Calculated properties

Within LDA, antifluorite Na2Se (space group Fm-3m) is found to have a unit cell volume of 293.0 Å³ and a number of atoms in the cell of 12. monoclinic In₅Ag₄AuSn₂ (space group Cm) was studied in PET-MAD-S 1.6 (machine-learned potential), where its unit cell volume (Z = 2) equals 538.7 Å³. Within MACE-MPA-0+D3(BJ) (machine-learned potential), C2H8Cl2N4S2Zn (space group P-1) is found to have a unit cell volume (Z = 2) of 503.8 Å³. Within PET-MAD-S 1.6 (machine-learned potential), monoclinic Fr₅Br₂I₃ (space group C2/m) is found to have a unit cell volume of 1135 Å³, a number of formula units Z of 2 and a volume per atom of 56.74 Å³.